First-principles data

Formula & Symmetry & Case & experimental value & Method & Remark & Result \\
\hline
SrGeWO6 & P312 & p-type transport & - & r2SCAN with spin–orbit coupling & The holes are so heavy that they may hop rather than move in bands, which the calculation assumes & 600 K Seebeck coefficient when doped to 1e+18 carriers per cubic centimeter 869 μV/K; 600 K Seebeck coefficient when doped to 1e+19 carriers per cubic centimeter 671 μV/K; 600 K Seebeck coefficient when doped to 1e+20 carriers per cubic centimeter 473 μV/K; 600 K Seebeck coefficient when doped to 1e+21 carriers per cubic centimeter 276 μV/K \\
HfTiMn4 & R3m & double counting: fixed, bands: pbesol, kelvin: 600 & - & PBEsol+DMFT at 600 K with a fixed double counting & - & magnetic-ion PDOS normalized to the total DOS at the poorer DMFT gap edge (0 when the gap is absent or determined by a wide band) 0.00 % \\
AuNCO & Cmcm & - & - & r2SCAN+D3(BJ) & doubtful & harmonic mean of the directional hole effective masses 0.499 m₀ \\
Sc3Al & I4/mmm & on the lattice of Sc3Ga & - & HSE & - & density of electronic states g(E) within roughly 0.2 eV on either side of the Fermi level 0.413 states/eV per atom; average Fermi velocity 3.237 10⁵ m/s \\
Fe5Si3 & P6_3/mcm & (10-10)-oriented surface, Si-terminated, with Fe beneath & - & r²SCAN & - & electron work function 4.88 eV \\
WMoGaB2 & Pmmn & - & - & r²SCAN & - & net magnetization 0.00 μB/atom \\
K4Ta3NbO12 & Im-3m & neutral O vacancy (V_O) (next to 1 Nb and 1 Ta), pure-element reservoirs, 40-atom supercell & - & optB86b-vdW & doubtful: it includes the strain energy of another functional's geometry & E_f 6.04 eV \\
VCu & P4/mmm & - & - & optPBE-vdW & - & E_form 0.13 eV/atom \\
AgTaMoO6 & P-31c & - & - & r²SCAN & - & main component V_zz of the EFG tensor at Mo 0.36 ×10²¹ V/m²; (V_xx − V_yy)/V_zz at the Mo site 0.00; absolute value of the nuclear quadrupole coupling constant of molybdenum 0.193 MHz; highest ν_NQR(Mo) 0.058 MHz; main component V_zz of the EFG tensor at O 2.55 ×10²¹ V/m²; (V_xx − V_yy)/V_zz at the O site 0.30 \\
Fe4AlGe & C2/m & - & - & r2SCAN+DMFT at 600 K with a fixed double counting & - & magnetic-ion PDOS normalized to the total DOS at the poorer DMFT gap edge (0 when the gap is absent or determined by a wide band) 0.00 % \\
Rb2LiAlBi2 & Ibam & - & - & r2SCAN+rVV10 & - & Bader partial charge averaged over Rb sites 0.71 e; Bader partial charge averaged over Li sites 0.87 e; Bader partial charge averaged over Al sites 1.34 e; Bader partial charge averaged over Bi sites -1.82 e \\
KMgH9C2O10 & P-1 & - & - & r²SCAN & - & NN H–O separation 0.98 Å; NN C–O separation 1.27 Å; NN Mg–O separation 2.06 Å; NN K–O separation 2.85 Å \\
Zn2W3O8 & P6_3mc & temperature: 300 & - & Boltzmann equation in r2SCAN+U & - & κ_l,avg at T = 300 K from r²SCAN+U 11.6 W/mK; smallest principal value of the lattice thermal conductivity tensor at 300 K from the Boltzmann transport equation with r²SCAN+U 6.80 W/mK; lattice thermal conductivity anisotropy κ_max/κ_min at 300 K (r2SCAN+U, BTE) 2.05; average phonon linewidth-to-frequency ratio at 300 K from the Boltzmann transport equation with r2SCAN+U 1.09 %; coherence fraction κ_C/κ_L at 300 K (r2SCAN+U, BTE) 2.00 % \\
Fd-3m La2Hf2O7(110) on P2/c InTaO4(110) & - & - & - & r2SCAN+rVV10 with HSE06 band edges & - & valence-band offset (La2Hf2O7 minus InTaO4) 0.445 eV; conduction-band offset (La2Hf2O7 minus InTaO4) 0.990 eV \\
BaGdAgSe3 & Cmcm & - & - & HSE & - & calculated direct band gap 2.38 eV \\
Eu4OBr6 & P6_3mc & (10-10)-oriented surface, Br-terminated, with 2 Br beneath & - & r2SCAN+rVV10 & - & vertical relaxation of surface bromine (negative towards the centre of the slab) 0.09 Å \\
CaRh2Ga2 & P4/nmm & - & - & r²SCAN & - & main component V_zz of the EFG tensor at Ca -0.10 ×10²¹ V/m²; (V_xx − V_yy)/V_zz at the Ca site 0.00; absolute value of the nuclear quadrupole coupling constant of calcium 0.099 MHz; highest ν_NQR(Ca) 0.021 MHz \\
YNi2B & P6_222 & - & - & r²SCAN & - & mean imaginary dielectric constant ε₂ due to interband transitions at wavelengths of 800 to 2500 nm 39 \\
Co2Pd & P-3m1 & - & - & r²SCAN & - & C_abs/V of a small sphere in water (400–700 nm) 13 μm²/μm³; C_abs/V of a small sphere in water (700–1350 nm) 2.5 μm²/μm³ \\
C3Si2 & I4_1/amd & - & - & HISS & - & calculated band gap E_g 0.00 eV \\
PrAgSn & P63mc & - & - & r²SCAN & - & ε_2 at 0.5 eV excluding the intraband (Drude) term 2.4; ε_2 at 0.75 eV excluding the intraband (Drude) term 17; ε_2 at 1 eV excluding the intraband (Drude) term 19; ε_2 at 1.25 eV excluding the intraband (Drude) term 17; ε_2 at 1.5 eV excluding the intraband (Drude) term 20; ε_2 at 2 eV excluding the intraband (Drude) term 25 \\
TaMo3Se6Te2 & P-6m2 & - & - & PET-OMat-S (machine-learned potential) & doubtful: it includes the strain energy of another functional's geometry & E_form -0.54 eV/atom \\
anti-Ruddlesden-Popper Ca4Sb2O & - & - & - & r2SCAN+rVV10 & - & K/G 1.46; v_l 5.18 km s⁻¹; speed of sound (transverse waves) 3.10 km s⁻¹; Debye sound velocity v_D 3.43 km s⁻¹; Debye temperature θ_D 349 K; minimal lattice thermal conductivity (k_min) 0.74 W/mK \\
MgCdZn2Te2S2 & Cm & - & - & optPBE-vdW & - & calculated band gap E_g 1.04 eV \\
zinc-blende GaAs & - & - & - & G0W0@r2SCAN (with r2SCAN's spin-orbit coupling added) & - & lowest direct bandgap relative to the fundamental bandgap (one-shot GW with spin-orbit interaction) 0.00 eV \\
TaC(100) [Fm-3m] grown on DyH2(111) [Fm-3m] & - & - & - & r2SCAN+rVV10 & - & work of separation W_sep 2.21 J/m²; minimum atom–atom distance between film and substrate 1.99 Å; work function of TaC minus that of DyH2 0.712 eV \\
SrMgH4 & Cmc2_1 & - & - & r2SCAN shifted to the HSE06 gap & - & zero-frequency electronic refractive index 1.90; ion-clamped dielectric constant 3.59; refractive index at a wavelength of 589 nm 1.96; double refraction at long wavelengths 0.016; Δn at 589 nm 0.022; V_d 21 \\
Ni3Ir2Pt2 & C2/m & - & - & r2SCAN with spin–orbit coupling & - & magneto-crystalline anisotropy energy density K_MCA 6.52 MJ/m³; E_MCA 1.3 meV per magnetic atom; magnetic hardness parameter √(K/(μ₀M_s²)) 5.55; theoretical limit of the magnetic energy product (BH)_max 53 kJ/m³; spin magnetisation 0.52 T \\
V3O5 & C2/c & - & - & r2SCAN+U & not an altermagnet & current spin polarization P (maximized over direction) 0.00 %; largest altermagnetic splitting between spin-up and spin-down bands 0.00 eV; mean altermagnetic band splitting 0.000 eV \\
2H-AlN & - & based on the r2SCAN crystal structure & band gap = 6.2 eV (2H, direct) & QSGW with the vertex & - & calculated direct band gap 6.58 eV \\
C6H14N2O10 & P-1 & - & - & GGA-PBEsol & doubtful: it includes the strain energy of another functional's geometry & E_form -0.63 eV/atom \\
Ag2CuAsS4 & I-4 & - & - & r²SCAN & - & single-crystal elastic constant C16 -1.7 GPa \\